First-principles data

According to optPBE-vdW, the (11-20) surface plane of Pd<sub>2</sub>Se<sub>6</sub>Te (No. 162) (film 13.4 angstroms in thickness) has a surface ionization energy of 5.18 eV.
At the HSE06+D3 level, a 2D slab of palladium selenide (Pd<sub>2</sub>Se<sub>3</sub>) (No. 63) (layer count 2) shows a surface ionization energy of 5.49 eV.
At the PBEsol level, the (100) surface plane of Al<sub>4</sub>As<sub>4</sub>GaP (No. 44) (film 4.0 angstroms in thickness) shows a surface ionization energy of 5.65 eV.
At the r2SCAN level, the (001) surface of Cu2In2SeS3 (C2) (ending in S over In, from the bulk band edges) shows a surface ionization energy of 5.29 eV.
At the HSE06 level, the (010) surface plane of gamma-O<sub>2</sub>Se (No. 26) (outermost layer O, subsurface SeO (out of SeO<sub>3</sub>), 2 O (out of SeO<sub>3</sub>), Se, O, Se, 2 O and SeO, from the bulk band edges) shows a surface ionization energy of 9.44 eV.
According to HSE06, the (010) surface plane of C<sub>12</sub>H<sub>8</sub>Br<sub>2</sub>FeN<sub>4</sub> (No. 58) (outermost layer N, subsurface H, from the bulk band edges) has a surface ionization energy of 6.43 eV.
At the r2SCAN level, the (10-11) surface of Ba3(AsO4)2 (R-3m) (ending in half a plane of Ba over Ba and O, from the bulk band edges) shows a surface ionization energy of 4.81 eV.
At the r2SCAN+D3(BJ) level, a 2D slab of Pt<sub>3</sub>S<sub>2</sub>Se<sub>6</sub>Sn (remark: doubtful) shows an ionization energy of 5.88 eV.
At the r2SCAN+D4 level, the (0001) surface plane of beta-As<sub>2</sub>Te<sub>3</sub> shows a surface ionization energy of 4.96 eV.
At the r2SCAN level, the (0001) surface plane of sodium zirconium nitride (NaZr<sub>2</sub>N<sub>3</sub>) (No. 194) shows a surface ionization energy of 1.44 eV.
According to r2SCAN+rVV10, the (001) surface of PbAs2Te4 (Pnma) has a surface ionization energy of 4.73 eV.
According to HSE06, the (010) surface plane of Al<sub>2</sub>Ga<sub>3</sub>N<sub>2</sub>P<sub>3</sub> (No. 8) (film 7.1 angstroms in thickness) has a surface ionization energy of 5.98 eV.
At the PBEsol level, a thin (001)-oriented layer of GeTe<sub>2</sub> (≈12 Å thick, Te → Se substitution at the outermost Te sites) shows an ionization energy of 5.21 eV.
According to r2SCAN+U, the (100) surface of Sr2CrTaO6 (Fm-3m) (ending in CrTaO4 over Sr2O2, from the bulk band edges) has a surface ionization energy of 5.14 eV.
At the r2SCAN level, the (101) surface plane of chalcopyrite MgP<sub>2</sub>Si (No. 122) (outermost layer half a layer of P, subsurface Mg, from the bulk band edges) shows a surface ionization energy of 5.08 eV.
At the r2SCAN level, the (100) surface plane of kononovite (FMgNaO<sub>4</sub>S) (outermost layer O, subsurface O and NaMgSF, from the bulk band edges) shows a surface ionization energy of 7.77 eV.
At the r2SCAN level, the (110) surface plane of stannite-type Cu<sub>2</sub>MnSe<sub>4</sub>Sn (outermost layer MnSnSe<sub>2</sub>, subsurface Cu<sub>2</sub>Se<sub>2</sub>, from the bulk band edges) shows a surface ionization energy of 5.28 eV.
At the HSE06 level, the (11-20) surface plane of InPSZn (No. 160) (outermost layer InPSZn, subsurface InPSZn, from the bulk band edges) shows a surface ionization energy of 5.67 eV.
According to r2SCAN, the (10-14) surface plane of MgSSeZn (No. 160) (outermost layer Mg, subsurface SeS, from the bulk band edges) has a surface ionization energy of 5.65 eV.
At the r2SCAN+rVV10 level, the (100) surface plane of CuInSiTe<sub>4</sub> (No. 82) shows a surface ionization energy of 5.21 eV.
At the LDA level, the (010) surface plane of IrPSb (No. 14) (film 6.2 angstroms in thickness) shows a surface ionization energy of 5.21 eV.
At the HSE06 level, the (001) surface of Ba6Mg7F26 (Immm) (ending in Mg over 4 F and 3 Ba, from the bulk band edges) shows a surface ionization energy of 9.35 eV.
At the PBEsol level, a sheet of GeBiSbS4 shows an ionization energy of 5.61 eV.
At the HSE06 level, the (100) surface plane of hafnium nickel antimonide (Hf<sub>3</sub>Ni<sub>4</sub>Sb<sub>4</sub>) (No. 121) (outermost layer 2 Ni, subsurface Hf<sub>3</sub>Sb<sub>4</sub>, from the bulk band edges) shows a surface ionization energy of 4.31 eV.